{"formula": "NaLuO₂", "sg": "R-3m, no. 166", "xc": "PBE", "unit cell volume (hexagonal axes) [Å³]": 162.8, "number of atoms in the cell": 12}
{"formula": "Rb2CdBr4", "sg": "I4/mmm", "xc": "r2SCAN+rVV10", "cell volume [Å³]": 501.8, "number of formula units Z": 2}
{"formula": "1T-HfSe2", "sg": "P-3m1", "xc": "r2SCAN+rVV10", "conventional cell volume [Å³]": 75.57, "number of formula units Z": 1}
{"formula": "Y₃Cu₂O₆", "sg": "I4/mmm, no. 139", "xc": "r2SCAN", "unit-cell volume (Z = 2) [Å³]": 268.2}
{"formula": "Sc3GaPb", "sg": "Pm-3m", "xc": "PBEsol", "unit cell volume [Å³]": 125.1, "number of atoms in the cell": 5, "volume per atom [Å³]": 25.01}
{"formula": "Mg₃Al₂S₆", "sg": "R3, no. 146", "xc": "HSE06", "unit cell volume (hexagonal axes, 33 atoms) [Å³]": 759.5}
{"formula": "Sc₂Pd₃Au₄", "sg": "C2/m, no. 12", "xc": "LDA", "unit-cell volume [Å³]": 287.3, "number of atoms in the cell": 18}
{"formula": "RbK₂HfI₈", "sg": "P2/m, no. 10", "xc": "r2SCAN+rVV10", "unit-cell volume (Z = 1) [Å³]": 561.5}